Calculated properties

Formula & Symmetry & Method & Result \\
\hline
SnVO4 & Cmmm & r2SCAN+U & rigidity modulus 117 GPa; E-modulus 301 GPa; transverse contraction ratio 0.29; crystallographic density D$_x$ 5.91 g/cm³; bulk modulus 232 GPa; A^U 1.3 \\
MgNbAu$_2$ & P4/mmm, #123 & r2SCAN & electric field gradient (EFG) V$_{zz}$ at magnesium nuclei 0.03 ×10²¹ V/m²; electric field gradient (EFG) V$_{zz}$ at niobium nuclei 4.35 ×10²¹ V/m²; η$_Q$(Nb) 0.00; magnitude of C$_Q$(Nb) 33.7 MHz; Nb NQR frequency ν$_{NQR}$ (highest line) 5.61 MHz \\
Na$_2$HAt & P4/nmm, #129 & r2SCAN & formation energy from the elements -0.76 eV/atom \\
Y$_2$ScAl$_6$ & P6/mmm, #191 & r2SCAN & electric field gradient (EFG) V$_{zz}$ at yttrium nuclei -5.55 ×10²¹ V/m²; η$_Q$(Y) 0.00; electric field gradient (EFG) V$_{zz}$ at scandium nuclei -2.25 ×10²¹ V/m²; η$_Q$(Sc) 0.00; magnitude of C$_Q$(Sc) 12.0 MHz; Sc NQR frequency ν$_{NQR}$ (highest line) 2.56 MHz \\